Sn₃SiGe₄ (space group P4̄3m) / LDA / conventional cell volume 209.6 Å³ / number of atoms in the cell 8